Crystal  Symmetry  Method  States at the Fermi level [per eV per atom]
Mg4IrAg3  P4/mmm  DFT-r2SCAN  0.26